Simulation summary

dielectric-dependent PBE0 predicts that a-Hf0.6Si0.4O2 in contact with GaAs (remark: a learned potential made the glass; this method failed its lab check) has a calculated insulator gap of 7.374 eV.

dielectric-dependent PBE0 predicts that a-Sc0.9Mg0.1O1.45 in contact with InP (remark: a learned potential made the glass; this method failed its lab check) has a calculated insulator gap of 5.964 eV.

dielectric-dependent PBE0 predicts that a-Sm0.7Sr0.3O1.35 in contact with 4H-SiC (remark: a learned potential made the glass; 4f levels left out) has a calculated insulator gap of 4.988 eV.

dielectric-dependent PBE0 predicts that a-Hf0.8Zr0.2O1.45N0.36 in contact with Si (remark: a learned potential made the glass; this method failed its lab check) has a calculated insulator gap of 4.635 eV.

dielectric-dependent PBE0 gives a-Al0.6Ga0.4O0.91N0.39 in contact with GaN (remark: a learned potential made the glass) a calculated insulator gap of 4.357 eV.